First-principles data

[r2SCAN+rVV10] NiAl(110)/Cu2HgSiS4(010) (remark: this method failed a lab check: work of separation): ideal work of separation = 1.09 J/m2
[r2SCAN+rVV10] P63/mmc MoS2(0001) on P63/mmc WSe2(0001): ideal work of separation = 0.39 J/m2, shortest film–substrate distance = 3.59 Å, interface dipole barrier = 0.22 eV
[r2SCAN+rVV10] HfH2(101)/PtSb(10-10): ideal work of separation = 1.71 J/m2, shortest film–substrate distance = 2.51 Å, contact potential = -0.846 eV
[r2SCAN+rVV10] BaHBr(001)/Ca4As2O(001): ideal work of separation = 0.692 J/m2, shortest film–substrate distance = 2.80 Å, interface dipole barrier = 0.571 eV
[r2SCAN+rVV10] LaTe(100)/Pt(111): ideal work of separation = 2.98 J/m2, shortest film–substrate distance = 2.65 Å, contact potential = -2.91 eV
[r2SCAN+rVV10] W(110)/LaGaO3(100) (remark: the interface didn't stay intact; this method failed a lab check: a work of adhesion's change between two substrates): ideal work of separation = 2.39 J/m2, effective work of adhesion min(W_sep, 2γ_metal) = 2.39 J/m2, Young–Dupré contact angle = 113 degrees
[r2SCAN+rVV10] GaSb(111)A/Bi2Se3(0001): ideal work of separation = 0.495 J/m2, shortest film–substrate distance = 2.62 Å, interface dipole barrier = -0.679 eV
[r2SCAN+rVV10] I-42d CdGeAs2(110) on Fm-3m Rb2SnCl6(110): ideal work of separation = 0.123 J/m2, shortest film–substrate distance = 3.24 Å, interface dipole barrier = 0.126 eV
[r2SCAN+rVV10] AlPO4(10-10)/SnNb2O6(100): ideal work of separation = 0.32 J/m2, shortest film–substrate distance = 2.24 Å, interface dipole barrier = 0.93 eV
[r2SCAN+rVV10] SrIn2O4(100)/Li2O(111): ideal work of separation = 1.62 J/m2, shortest film–substrate distance = 1.84 Å, interface dipole barrier = 1.58 eV
[r2SCAN+rVV10] Sn(100)/tetragonal YSi2(103): ideal work of separation = 1.03 J/m2, shortest film–substrate distance = 2.70 Å, contact potential = -0.183 eV
[r2SCAN+rVV10] RbLuS2(0001)/SrTiO3(100): ideal work of separation = 0.501 J/m2, shortest film–substrate distance = 2.90 Å, interface dipole barrier = -2.74 eV